Calculated properties

r2SCAN predicts that Hf3TiCN3 (Pmmm, orthorhombic) has a formation energy of -1.80 eV atom⁻¹.